DFT results

formula; symmetry; functional; volume of the conventional unit cell (Z = 2) [Å³]; volume per atom [Å³]
InGeF5; C2/m; r2SCAN+rVV10; 211.5; 15.11